Calculated properties

SrZn2Ga (space group No. 38) by r2SCAN -> V_zz(Ga) 3.75 ×10²¹ V/m², (V_xx − V_yy)/V_zz at the Ga site 0.68, magnitude of the Ga quadrupole coupling constant 15.5 MHz, highest NQR transition frequency for Ga 8.33 MHz
Ti2Ni (space group No. 140) by r2SCAN -> V_zz(Ti) -1.82 ×10²¹ V/m², (V_xx − V_yy)/V_zz at the Ti site 0.80, magnitude of the Ti quadrupole coupling constant 10.9 MHz, highest NQR transition frequency for Ti 2.17 MHz, V_zz(Ni) -0.30 ×10²¹ V/m², (V_xx − V_yy)/V_zz at the Ni site 0.00
BaZnSi (space group No. 47) by r2SCAN -> V_zz(Zn) 9.42 ×10²¹ V/m², (V_xx − V_yy)/V_zz at the Zn site 0.05, magnitude of the Zn quadrupole coupling constant 27.8 MHz, highest NQR transition frequency for Zn 8.33 MHz, V_zz(Si) 1.50 ×10²¹ V/m², (V_xx − V_yy)/V_zz at the Si site 0.24
SrLa2InO (space group No. 123) by r²SCAN+rVV10 -> V_zz(Sr) -2.87 ×10²¹ V/m², (V_xx − V_yy)/V_zz at the Sr site 0.00, magnitude of the Sr quadrupole coupling constant 21.2 MHz, highest NQR transition frequency for Sr 3.53 MHz, V_zz(La) -10.4 ×10²¹ V/m², (V_xx − V_yy)/V_zz at the La site 0.25
Ba4US6 (space group No. 167) by r²SCAN+rVV10 -> V_zz(S) 1.42 ×10²¹ V/m², (V_xx − V_yy)/V_zz at the S site 0.85, magnitude of the S quadrupole coupling constant 2.39 MHz, highest NQR transition frequency for S 1.33 MHz
AsCl3 (space group No. 19) by r²SCAN+rVV10 -> V_zz(As) -18.4 ×10²¹ V/m², (V_xx − V_yy)/V_zz at the As site 0.04, magnitude of the As quadrupole coupling constant 138 MHz, highest NQR transition frequency for As 69.1 MHz
ZrTi2Cu2Zn2 (space group No. 12) by r2SCAN -> V_zz(Zr) -3.03 ×10²¹ V/m², (V_xx − V_yy)/V_zz at the Zr site 0.27, magnitude of the Zr quadrupole coupling constant 12.9 MHz, highest NQR transition frequency for Zr 3.81 MHz, V_zz(Ti) -0.58 ×10²¹ V/m², (V_xx − V_yy)/V_zz at the Ti site 0.99
Y4Ga12Ge (space group Im-3m) by r2SCAN -> V_zz(Y) 5.44 ×10²¹ V/m², (V_xx − V_yy)/V_zz at the Y site 0.00, V_zz(Ge) 0.00 ×10²¹ V/m²
Ta3CSe3 (space group No. 148) by r²SCAN+rVV10 -> V_zz(Se) -4.66 ×10²¹ V/m², (V_xx − V_yy)/V_zz at the Se site 0.09
In2HfI4Br2 (space group C2/m) by r²SCAN+rVV10 -> V_zz(In) -1.08 ×10²¹ V/m², (V_xx − V_yy)/V_zz at the In site 0.10, magnitude of the In quadrupole coupling constant 20.2 MHz, highest NQR transition frequency for In 3.36 MHz, V_zz(Hf) -15.5 ×10²¹ V/m², (V_xx − V_yy)/V_zz at the Hf site 0.13
SrRu2Ga2B (space group No. 123) by r2SCAN -> V_zz(Sr) -6.53 ×10²¹ V/m², (V_xx − V_yy)/V_zz at the Sr site 0.00, magnitude of the Sr quadrupole coupling constant 48.1 MHz, highest NQR transition frequency for Sr 8.02 MHz, V_zz(Ru) -7.37 ×10²¹ V/m², (V_xx − V_yy)/V_zz at the Ru site 0.97
ScMgHf2N (space group No. 123) by r2SCAN -> V_zz(N) 0.87 ×10²¹ V/m², (V_xx − V_yy)/V_zz at the N site 0.00, magnitude of the N quadrupole coupling constant 0.431 MHz, highest NQR transition frequency for N 0.323 MHz
Y8Ge5S (space group I-4) by r2SCAN -> V_zz(S) 3.29 ×10²¹ V/m², (V_xx − V_yy)/V_zz at the S site 0.00, magnitude of the S quadrupole coupling constant 5.53 MHz, highest NQR transition frequency for S 2.76 MHz
Tl3NbSe4 (space group No. 217) by r²SCAN+rVV10 -> V_zz(Tl) -12.8 ×10²¹ V/m², (V_xx − V_yy)/V_zz at the Tl site 0.00, V_zz(Nb) 0.00 ×10²¹ V/m², V_zz(Se) -5.42 ×10²¹ V/m², (V_xx − V_yy)/V_zz at the Se site 0.00
barite-type RaSO4 by r2SCAN -> V_zz(Ra) -13.8 ×10²¹ V/m², (V_xx − V_yy)/V_zz at the Ra site 0.79, V_zz(S) -0.90 ×10²¹ V/m², (V_xx − V_yy)/V_zz at the S site 0.73, magnitude of the S quadrupole coupling constant 1.51 MHz, highest NQR transition frequency for S 0.818 MHz
Mn2GaV2Se8 (space group No. 44) by r2SCAN -> V_zz(Mn) 1.33 ×10²¹ V/m², (V_xx − V_yy)/V_zz at the Mn site 0.32, magnitude of the Mn quadrupole coupling constant 10.6 MHz, highest NQR transition frequency for Mn 3.12 MHz, V_zz(Ga) 1.83 ×10²¹ V/m², (V_xx − V_yy)/V_zz at the Ga site 0.93
C5H8LiNO4 (space group P212121) by r²SCAN+rVV10 -> V_zz(Li) -0.068 ×10²¹ V/m², (V_xx − V_yy)/V_zz at the Li site 0.76, magnitude of the Li quadrupole coupling constant 0.066 MHz, highest NQR transition frequency for Li 0.036 MHz, V_zz(N) -6.41 ×10²¹ V/m², (V_xx − V_yy)/V_zz at the N site 0.36
Cs2SiBr6 (space group No. 225) by r²SCAN+rVV10 -> V_zz(Cs) 0.00 ×10²¹ V/m², V_zz(Si) 0.00 ×10²¹ V/m², V_zz(Br) 41.9 ×10²¹ V/m², (V_xx − V_yy)/V_zz at the Br site 0.00, magnitude of the Br quadrupole coupling constant 312 MHz, highest NQR transition frequency for Br 156 MHz
CuFeCr4Se4S4 (space group F-43m) by r2SCAN -> V_zz(Cu) 0.00 ×10²¹ V/m², V_zz(Fe) 0.00 ×10²¹ V/m², V_zz(Cr) -0.63 ×10²¹ V/m², (V_xx − V_yy)/V_zz at the Cr site 0.00, magnitude of the Cr quadrupole coupling constant 2.30 MHz, highest NQR transition frequency for Cr 1.15 MHz
La3SbP (space group No. 62) by r²SCAN+rVV10 -> V_zz(Sb) -5.80 ×10²¹ V/m², (V_xx − V_yy)/V_zz at the Sb site 0.39, magnitude of the Sb quadrupole coupling constant 76.2 MHz, highest NQR transition frequency for Sb 22.2 MHz, V_zz(P) 1.78 ×10²¹ V/m², (V_xx − V_yy)/V_zz at the P site 0.56
NaBaZrF7 (space group No. 62) by r2SCAN -> V_zz(Na) -0.28 ×10²¹ V/m², (V_xx − V_yy)/V_zz at the Na site 0.96, magnitude of the Na quadrupole coupling constant 0.704 MHz, highest NQR transition frequency for Na 0.402 MHz, V_zz(Ba) -5.29 ×10²¹ V/m², (V_xx − V_yy)/V_zz at the Ba site 0.25
AgCoIO6 (space group No. 5) by r2SCAN -> V_zz(Ag) -9.92 ×10²¹ V/m², (V_xx − V_yy)/V_zz at the Ag site 0.10, V_zz(Co) -2.49 ×10²¹ V/m², (V_xx − V_yy)/V_zz at the Co site 0.47, magnitude of the Co quadrupole coupling constant 25.2 MHz, highest NQR transition frequency for Co 5.29 MHz
TiPd14Sn (space group No. 123) by r2SCAN -> V_zz(Ti) -1.62 ×10²¹ V/m², (V_xx − V_yy)/V_zz at the Ti site 0.00, magnitude of the Ti quadrupole coupling constant 9.68 MHz, highest NQR transition frequency for Ti 2.07 MHz, V_zz(Sn) -2.04 ×10²¹ V/m², (V_xx − V_yy)/V_zz at the Sn site 0.00
CrSnSbO6 (space group P-31c) by r²SCAN+U -> V_zz(Sb) 3.61 ×10²¹ V/m², (V_xx − V_yy)/V_zz at the Sb site 0.00, magnitude of the Sb quadrupole coupling constant 47.4 MHz, highest NQR transition frequency for Sb 14.2 MHz, V_zz(O) -11.0 ×10²¹ V/m², (V_xx − V_yy)/V_zz at the O site 0.70
N2H7I (space group No. 60) by r²SCAN+rVV10 -> V_zz(N) -4.79 ×10²¹ V/m², (V_xx − V_yy)/V_zz at the N site 0.03, magnitude of the N quadrupole coupling constant 2.37 MHz, highest NQR transition frequency for N 1.79 MHz, V_zz(I) -4.58 ×10²¹ V/m², (V_xx − V_yy)/V_zz at the I site 0.05
La2FeRu2 (space group No. 71) by r2SCAN -> V_zz(Ru) -12.0 ×10²¹ V/m², (V_xx − V_yy)/V_zz at the Ru site 0.46, magnitude of the Ru quadrupole coupling constant 134 MHz, highest NQR transition frequency for Ru 38.7 MHz
DyCuAs2 (space group No. 129) by r2SCAN -> V_zz(Cu) 0.97 ×10²¹ V/m², (V_xx − V_yy)/V_zz at the Cu site 0.00, magnitude of the Cu quadrupole coupling constant 5.14 MHz, highest NQR transition frequency for Cu 2.57 MHz
Zr3ZnAl3Ge2 (space group No. 189) by r2SCAN -> V_zz(Ge) -5.75 ×10²¹ V/m², (V_xx − V_yy)/V_zz at the Ge site 0.00, magnitude of the Ge quadrupole coupling constant 27.3 MHz, highest NQR transition frequency for Ge 4.54 MHz
Sr2MgAsP (space group No. 36) by r²SCAN+rVV10 -> V_zz(Mg) 0.77 ×10²¹ V/m², (V_xx − V_yy)/V_zz at the Mg site 0.88, magnitude of the Mg quadrupole coupling constant 3.68 MHz, highest NQR transition frequency for Mg 0.993 MHz, V_zz(As) -4.80 ×10²¹ V/m², (V_xx − V_yy)/V_zz at the As site 0.29
C18H20B2F6MnN12Sb (space group No. 2) by r²SCAN+rVV10 -> V_zz(Mn) -13.4 ×10²¹ V/m², (V_xx − V_yy)/V_zz at the Mn site 0.09, magnitude of the Mn quadrupole coupling constant 107 MHz, highest NQR transition frequency for Mn 31.9 MHz, V_zz(Sb) 0.44 ×10²¹ V/m², (V_xx − V_yy)/V_zz at the Sb site 0.93
PtPSe4 (space group C2/m) by r²SCAN+rVV10 -> V_zz(P) -2.28 ×10²¹ V/m², (V_xx − V_yy)/V_zz at the P site 0.75
BaLaAgTe3 (space group P21/m) by r²SCAN+rVV10 -> V_zz(La) -2.06 ×10²¹ V/m², (V_xx − V_yy)/V_zz at the La site 0.59, magnitude of the La quadrupole coupling constant 10.3 MHz, highest NQR transition frequency for La 2.12 MHz